Calculations on rock-salt LiCl with DFT (LDA) yield a direction-averaged CLTE at 300 K of 36.09 ppm/K, a thermodynamic Grüneisen parameter γth at 300 K of 1.804, a Cp(300 K) of 48.04 J/(mol K) and an entropy S at T = 298.15 K of 54.70 J/(mol K). Measurements on it find a linear thermal expansion coefficient of 44 10⁻⁶/K, a Grüneisen parameter of 1.821 (rock salt, 295 K), a heat capacity of 47.99 J/(mol K) (298 K) and a standard entropy of 59.3 J/(mol K) (cubic, 298 K).
With PET-OMAD-S (machine-learned potential), we obtain for SnSi3 [P3m1] (remark: doubtful: differences from other cells or methods may come from unequal k-meshes, smearings or other settings) a direction-averaged CLTE at 300 K of 0.157 ppm/K, a thermodynamic Grüneisen parameter γth at 300 K of 0.022, a Cp(300 K) of 85.64 J/(mol K) and an entropy S at T = 298.15 K of 112.12 J/(mol K).
Calculations on rock-salt NaCl [Fm-3m] with DFT-PBEsol yield a direction-averaged CLTE at 300 K of 38.09 ppm/K, a thermodynamic Grüneisen parameter γth at 300 K of 1.650, a Cp(300 K) of 50.54 J/(mol K) and an entropy S at T = 298.15 K of 71.98 J/(mol K). As measured, it has a linear thermal expansion coefficient of 39 10⁻⁶/K (rock-salt, 300 K), a Grüneisen parameter of 1.63 (derived from expansion, compressibility and heat capacity), a heat capacity of 12 cal/(mol K) (298 K) and a standard entropy of 72.5 J/(mol K) (halite, 298 K).
With PET-OMAD-S (machine-learned potential), we obtain for YCd [Pm-3m] a direction-averaged CLTE at 300 K of 14.66 ppm/K, a thermodynamic Grüneisen parameter γth at 300 K of 1.573, a Cp(300 K) of 49.90 J/(mol K) and an entropy S at T = 298.15 K of 91.12 J/(mol K).
With DFT-PBEsol, we obtain for NaCl-type ScAs (pressurized to 10 GPa) a direction-averaged CLTE at 300 K of 7.031 ppm/K, a thermodynamic Grüneisen parameter γth at 300 K of 1.327, a Cp(300 K) of 45.84 J/(mol K) and an entropy S at T = 298.15 K of 53.52 J/(mol K).
Calculations on ordered Ba0.75Sr0.25S [Pm-3m] with PET-OMAD-S (machine-learned potential) yield a direction-averaged CLTE at 300 K of 15.42 ppm/K, a thermodynamic Grüneisen parameter γth at 300 K of 1.624, a Cp(300 K) of 49.08 J/(mol K) and an entropy S at T = 298.15 K of 78.66 J/(mol K).
With PET-OMAD-S (machine-learned potential), we obtain for antifluorite Li2S a direction-averaged CLTE at 300 K of 25.45 ppm/K, a thermodynamic Grüneisen parameter γth at 300 K of 1.300, a Cp(300 K) of 64.50 J/(mol K) and an entropy S at T = 298.15 K of 59.94 J/(mol K). When it is measured, the standard entropy is 60.7 J/(mol K) (cubic, 298 K).
With DFT-PBE, we obtain for griceite (LiF) a direction-averaged CLTE at 300 K of 36.18 ppm/K, a thermodynamic Grüneisen parameter γth at 300 K of 1.797, a Cp(300 K) of 43.72 J/(mol K) and an entropy S at T = 298.15 K of 37.88 J/(mol K). Experimentally, it has a linear thermal expansion coefficient of 34.2 10⁻⁶/K (rock-salt, bulk value), a Grüneisen parameter of 1.58 (NaCl structure, high-temperature limit), a heat capacity of 41.9 J/(mol K) (rock-salt, 298 K) and a standard entropy of 8.523 cal/(mol K) (rock-salt).